Calculations on KNaTiWN<sub>4</sub> in I-4, No. 82 with DFT-PBEsol yield a unit-cell volume (16 atoms) of 255.0 Å³.
Calculations on BaAgP in P63/mmc with DFT-r2SCAN yield a unit-cell volume of 157.0 Å³ and a number of formula units Z of 2.
Calculations on Mg<sub>3</sub>RhPt<sub>2</sub> in P-3m1, No. 164 with DFT-r2SCAN yield a unit-cell volume (12 atoms) of 181.0 Å³.
With DFT-HSE06, we obtain for Mg4Nb2O9 in P-3c1 a unit-cell volume (Z = 2) of 321.6 Å³.
Calculations on HgGa<sub>2</sub> in Fm-3m, No. 225 with revPBE yield a unit-cell volume (12 atoms) of 285.6 Å³ and a volume per atom of 23.80 Å³.
Calculations on GdCu8Cd3Ge4AsTe4Se11 in Pm with r2SCAN+rVV10 yield a unit-cell volume (Z = 1) of 769.9 Å³ and a volume per atom of 24.06 Å³.
With DFT-r2SCAN, we obtain for La<sub>12</sub>Cu<sub>5</sub>Ga in Immm, No. 71 a unit-cell volume of 1055 Å³ and a number of atoms in the cell of 36.
Calculations on ordered In<sub>0.75</sub>Al<sub>0.25</sub>N in Cm, No. 8 with GFN1-xTB (tight binding) yield a unit-cell volume (16 atoms) of 257.3 Å³ and a volume per atom of 16.08 Å³.
Calculations on Au<sub>8</sub>In<sub>2</sub>Sb in C2/m, No. 12 with DFT-PBEsol yield a unit-cell volume of 426.7 Å³, a number of formula units Z of 2 and a volume per atom of 19.40 Å³.
With DFT-r2SCAN, we obtain for ScHfGaGe<sub>3</sub> in Amm2, No. 38 a unit-cell volume of 215.2 Å³ and a number of atoms in the cell of 12.
Calculations on Ti<sub>3</sub>V<sub>2</sub>CN<sub>4</sub> in R3m, No. 160 with SevenNet-l3i5 (machine-learned potential) yield a unit-cell volume (hexagonal axes, 30 atoms) of 279.5 Å³.
With DFT-r2SCAN, we obtain for In<sub>5</sub>GaSb<sub>6</sub> in P3m1, No. 156 a unit-cell volume (Z = 1) of 410.5 Å³.
Calculations on HfNiCuAl in Imm2, No. 44 with DFT-HSE06 yield a unit-cell volume (8 atoms) of 114.7 Å³.
With DFT-r2SCAN, we obtain for Rb<sub>4</sub>TeHI in I4mm, No. 107 a unit-cell volume (14 atoms) of 576.7 Å³.
Calculations on Ti<sub>3</sub>MoSi<sub>4</sub> in Pm, No. 6 with MACE-MPA-0 (machine-learned potential) yield a unit-cell volume of 116.4 Å³ and a number of atoms in the cell of 8.
With DFT (LDA), we obtain for GaAl<sub>3</sub>P<sub>3</sub>As in Pm, No. 6 a unit-cell volume of 164.8 Å³ and a number of formula units Z of 1.